Computed values

r2SCAN+rVV10 predicts that Ac1 Cs1 Se3 Sn1 (P2_1/m) has an avg. Bader charge (Cs) of 0.80 e, an avg. Bader charge (Ac) of 1.99 e, an avg. Bader charge (Sn) of 0.73 e and an avg. Bader charge (Se) of -1.17 e.

r²SCAN gives SrCuO2 (Cmcm) (at 300 K) a lattice thermal conductivity of 7.6 W m-1 K-1, a monoisotopic lattice thermal conductivity of 7.6 W m-1 K-1, a phonon thermal conductivity κ_ph in grains of size 100 nm of 4.9 W m-1 K-1, a phonon thermal diffusivity of 3.1 mm²/s, a heat capacity at constant volume (C_v) of 2.45 MJ/(m³ K) and a heat-capacity-weighted anharmonic linewidth-to-frequency ratio in percent of 2.3.

r2SCAN shifted to the HSE06 gap predicts that lanthanum disulfide (Pnma) has a calculated absorption onset relative to the band gap of 1.51 eV, a direct optical absorption onset E_onset at 10 μm⁻¹ of 2.88 eV, an α_dir(589 nm) of 0.0061 per μm and an ideal solar conversion efficiency of a 0.5 micron thick PV cell without phonon-assisted absorption of 3.5 %.

r²SCAN gives As3 Ge1 Ir4 La2 (P-4m2) a plasma frequency ω_p of 3.52 eV, a v_F,rms of 4.01 ×10⁵ m/s, an electrical resistivity times electron MFP of 17.6 ×10⁻¹⁶ Ω m², a plasma frequency along the direction where it is lowest of 2.59 eV, a maximum plasma frequency of 3.90 eV and a figure of merit ρλ along the optimal transport axis of 14.8 ×10⁻¹⁶ Ω m².

r²SCAN gives Al10 Fe2 Th1 (Cmcm) a net magnetization of 0.0 μB/atom.

r²SCAN predicts that La1 O4 Sr1 (Cm) has an averaged Sr self-IFC of 121 N/m, an averaged La self-IFC of 195 N/m and an averaged O self-IFC of 175 N/m.

r2SCAN+rVV10 predicts that a random alloy of HfS1.481Te0.519 (P-3m1) has an E_form of -1.6 eV atom⁻¹.

r²SCAN predicts that Ag1 Al1 S4 Zn2 (I-42m) has a m_e* (DOS) of 0.22 m_e, an effective conduction band density of states (300 K) of 2.6e+18 cm^-3, an energy difference between the first and second conduction bands of 0.92 eV, an effective mass (holes) of 1.6 m_e, a m_h* (DOS) of 2.2 m_e and an effective valence band density of states (300 K) of 8.1e+19 cm^-3.

mBEEF predicts that Hf3 Rh2 Zr1 (P4mm) has a DOS near E_F (about ±0.4 eV) of 0.716 states/eV per atom.

r²SCAN gives Bi3 Sc5 (Pnma) a bulk modulus of 69 GPa.

r²SCAN gives Ba1 Cu2 O2 (I4_1/amd) (remark: no self-trapped carrier was found) a self-trapping energy E_ST of a hole of 0.00 eV.

r2SCAN+rVV10 predicts that Ag1 Se2 Y1 (P3m1) has an ab-plane effective electron mass of 0.70 m_e and an electron effective mass m_e* along the c direction of 1.8 m_e.

r²SCAN gives MgNi6In8 (R-3) a zz component of the Mg electric-field-gradient tensor in its principal axis system of 2.64 ×10²¹ V/m², a Mg quadrupolar asymmetry parameter η_Q of 0.00, a Mg quadrupolar coupling constant C_Q (absolute value) of 12.7 MHz, a position of the highest-frequency peak in the magnesium NQR spectrum of 3.82 MHz, a zz component of the Ni electric-field-gradient tensor in its principal axis system of 0.59 ×10²¹ V/m² and a Ni quadrupolar asymmetry parameter η_Q of 0.81.

r²SCAN gives amorphous Ti–Ta–Zr–O (16 at.% Ti, 8 at.% Ta, 8 at.% Zr and 68 at.% O) (remark: a learned potential made the glass) a static k value of 23.3.

r²SCAN predicts that TiTa2W5Hg (P4/nmm) has an E_form of -0.1 eV atom⁻¹.

r²SCAN predicts that Ag2 O8 Rh3 (C2/m) has a largest sphere-integrated spin magnetic moment of 0.48 μB.

r2SCAN shifted to the HSE06 gap predicts that BaUO4 (Pbcm) has a static refractive index n(0) of 2.02, a high-frequency dielectric constant ε_∞ of 4.08, a real part of the complex refractive index at 589 nm of 2.07, a long-wavelength Δn of 0.054, a Δn at 589 nm of 0.042 and a ν_d of 29.

PET-OMAD-S (machine-learned potential) gives Ag1 Cu3 (Pmmn) a bulk modulus of 140 GPa.

HSE06 + SOC predicts that negative charge carriers (e⁻) in Cu1 In1 Se3 Zr1 (Cmcm) has a (PF/τ)_max (300 K) of 21 ×10¹⁰ W/(m K² s), a (PF/τ)_max (600 K) of 39 ×10¹⁰ W/(m K² s) and a (PF/τ)_max (900 K) of 54 ×10¹⁰ W/(m K² s).

r2SCAN+rVV10 with HSE06 band edges gives CdAs2O6(10-10)/tetragonal HfO2(001) a valence band step from HfO2 to CdAs2O6 of 0.19 eV and a conduction band step from HfO2 to CdAs2O6 of -1.89 eV.

r²SCAN gives Au1 Pd1 Sr1 Zn1 (R3m) a Pd quadrupolar coupling constant C_Q (absolute value) of 98.4 MHz, a position of the highest-frequency peak in the palladium NQR spectrum of 29.5 MHz, a zz component of the Zn electric-field-gradient tensor in its principal axis system of 7.11 ×10²¹ V/m², a Zn quadrupolar asymmetry parameter η_Q of 0.00, a Zn quadrupolar coupling constant C_Q (absolute value) of 21.0 MHz and a position of the highest-frequency peak in the zinc NQR spectrum of 6.29 MHz.

r²SCAN predicts that Pd3 Sb8 Zn1 (R-3) has an orbital-resolved DOS at E_F for Pd 4d (eV⁻¹ per Pd atom) of 0.19, an orbital-resolved DOS at E_F for Zn 3d (eV⁻¹ per Zn atom) of 0.039, an orbital-resolved DOS at E_F for Sb 5s (eV⁻¹ per Sb atom) of 0.057 and an orbital-resolved DOS at E_F for Sb 5p (eV⁻¹ per Sb atom) of 0.55.

r²SCAN gives Au1 Ga1 Nb3 (P2_13) an E_form of -0.2 eV atom⁻¹.

r²SCAN gives Ba2 Ca1 Ru1 Se6 (I4/m) (+2.4% equibiaxial strain in (001), other strain components zero) a mean nearest-neighbour distance of 2.763 Å, a minimum distance from Ca to its nearest neighbors of 2.913 Å and a distance from calcium to the furthest atom in its first coordination sphere of 2.913 Å.

r²SCAN predicts that rhodium (Fm-3m) has an averaged Rh self-IFC of 191 N/m.

r2SCAN+U ΔSCF, scaled to measurement predicts that BaMg2O3 (Immm) has an energy of the first 4f→5d absorption band of Ce³⁺ of 3.09 eV and an emission energy E_em of the 5d → 4f transition of Ce³⁺ of 2.91 eV.

r2SCAN + SOC gives V5CrGa2 (I4/mmm) a MAE per unit volume of -0.15 MJ/m³ and a magneto-crystalline anisotropy energy E_MCA of -0.026 meV per magnetic atom.

HSE predicts that Be1 Se2 Zn1 (P-4m2) has a net magnetization of 0.0 μB/atom.

HSE predicts that RbSn16Si3Sb3 (R3m) has a calculated bandgap energy of 0.4 eV.

r²SCAN gives the (011) surface plane of weberite-type Y3TaO7 (C222_1) (terminated by 2 O, with O beneath, from the bulk band edges) a surface IP of 6.5 eV.

PET-OMAD-S (machine-learned potential) gives an Al-for-Mg substitution (AlMg) in Mg2 Pd9 W1 (P4/mmm) (1/8 substitution) an energy of substitution of -0.7 eV.

r²SCAN gives the (001) surface plane of Li6 Nb1 Ta1 Te8 (P-4m2) (remark: may be polar) a specific surface energy of 0.3 J/m^2.